Calculated properties

| crystal | space group | functional | superconducting Tc for a Coulomb pseudopotential of 0.10 [K] | superconducting Tc for a Coulomb pseudopotential of 0.16 [K] |
|---|---|---|---|---|
| Y2Au | Pnma | PBEsol with spin–orbit coupling | 0.84 | 0.19 |
| C54 TiGe2 | Fddd, no. 70 | r2SCAN | 0.11 | 0.00 |
| Nb4InAlC2 | P-6m2 | r2SCAN | 1.2 | 0.19 |
| PtSnSi | R-3m, no. 166 | r2SCAN | 3.3 | 1.7 |